Calculated properties

crystal & symmetry & method & remark & result \\
\hline
tetragonal Mn3Ge & I4/mmm & DFT-r2SCAN & metallic, and in good metals electrons carry most of the heat & ratio of bulk to shear moduli (K/G) 1.46; longitudinal wave velocity 5.52 km s⁻¹; transverse elastic wave velocity v$_t$ 3.30 km s⁻¹; mean sound velocity v$_m$ 3.65 km s⁻¹; T$_D$ 464 K; κ$_{ph}$,min 1.2 W/m·K \\
Sr$_4$YZn$_5$ & P4/mmm & DFT-r2SCAN & - & Sr 4d partial density of states at the Fermi level per eV per Sr atom 0.76; Y 4d partial density of states at the Fermi level per eV per Y atom 1.20; Zn 3d partial density of states at the Fermi level per eV per Zn atom 0.007 \\